Calculated properties

When 1T-phase tungsten(IV) selenide is calculated with vdW-DF-C09, the cell volume (Z = 1) is 60.86 Å³. We ran r2SCAN meta-GGA on Tl₄Mo₃Se₃ in P6₃/m and found that its unit cell volume (Z = 2) is 527.6 Å³. When Nb₂WB₆ in R-3m is calculated with HISS+SOC, the unit cell volume (hexagonal axes) is 239.8 Å³ and the number of formula units Z is 3. When Sr₂AuSi₃ in P6/mmm is calculated with revTPSS, the cell volume is 278.3 Å³ and the number of atoms in the cell is 12. We ran r2SCAN meta-GGA on TiNbPS in P3m1 and found that its unit cell volume (Z = 1) is 61.92 Å³. When α-molybdenum digermanide is calculated with vdW-DF-cx, the cell volume (12 atoms) is 186.7 Å³. When NiMnTc₂O₆ in R3 is calculated with r2SCAN meta-GGA, the volume of the conventional unit cell (hexagonal axes) is 322.5 Å³, the number of formula units Z is 3 and the volume per atom is 10.75 Å³. When NiMnAc₂O₆ in Fm-3m is calculated with r2SCAN+U, the volume of the conventional unit cell is 484.4 Å³ and the number of atoms in the cell is 40. We ran PET-OMAD-S (machine-learned potential) on HAlO₂ in Pmn2₁ and found that its conventional cell volume is 56.08 Å³ and its number of formula units Z is 2. When InTlCl6 in R-3 is calculated with SOGGA11, the volume of the conventional unit cell (hexagonal axes, Z = 3) is 736.4 Å³ and the volume per atom is 30.68 Å³. When AgH₂N in P-42₁m is calculated with SevenNet-l3i5+D3(BJ) (machine-learned potential), the unit cell volume (8 atoms) is 72.17 Å³. When Si₇Ge in Cm is calculated with r2SCAN meta-GGA, the conventional cell volume is 326.3 Å³, the number of formula units Z is 2 and the volume per atom is 20.39 Å³. We ran r2SCAN+rVV10 on CrSi₂ (chromium disilicide) in Fm-3m and found that its unit cell volume (12 atoms) is 182.9 Å³. We ran r2SCAN meta-GGA on Fe₂VSi in Fm-3m and found that its conventional cell volume (16 atoms) is 178.4 Å³. We ran DFT (PBEsol) on Li₂ZnMo₂N₄ in R3m and found that its conventional cell volume (hexagonal axes, 27 atoms) is 256.0 Å³. When Sr2AlTaO6 in P4/mmm is calculated with DFT (PBEsol), the cell volume V (Z = 1) is 120.1 Å³. When Zr₅Zn in P-62m is calculated with PET-MAD-S 1.6 (machine-learned potential), the unit cell volume is 130.6 Å³ and the number of atoms in the cell is 6. When 1T-hafnium(IV) sulfide in P-3m1 is calculated with r2SCAN+rVV10, the cell volume (Z = 1) is 66.77 Å³. When Na6CSe in P-6m2 is calculated with DFT (PBE), the cell volume V is 185.9 Å³ and the number of atoms in the cell is 8. We ran rVV10 on SnF3 in C2/m and found that its volume of the conventional unit cell (Z = 4) is 214.8 Å³. We ran r2SCAN+rVV10 on KSrSc2Zn8 in P6/mmm and found that its unit cell volume is 255.8 Å³ and its number of formula units Z is 1. We ran SevenNet-0 (machine-learned potential) on NaInO₂ (sodium indate) in R-3m and found that its unit-cell volume (hexagonal axes, Z = 3) is 155.2 Å³. When Ta₃Nb₂CN₄ in P-6m2 is calculated with r2SCAN-L, the conventional cell volume is 110.3 Å³ and the number of atoms in the cell is 10. We ran r2SCAN+rVV10 on In₂₆GaP₂₇ in F-43m and found that its volume of the unit cell (Z = 4) is 5458 Å³ and its volume per atom is 25.27 Å³.